crystal	symmetry	method	enthalpy of formation [eV/atom]
Au8Ga2Sb	C2/m	PBEsol	-0.06